Computed values

[r2SCAN] CuTiS2 (space group P-3m1): cell volume V (Z = 1) = 61.32 Å³, volume per atom = 15.33 Å³
[PBEsol] MoPAs (space group C2/m): volume of the unit cell = 184.1 Å³, number of atoms in the cell = 12